When Ti2Pd5Cu in I4/mmm, no. 139 is calculated with r2SCAN, the net magnetic moment μ is 0.00 μB per atom. When Ba2CaBi2CuF14 in C2/c, no. 15 is calculated with r2SCAN, the net magnetic moment μ is 0.05 μB per atom.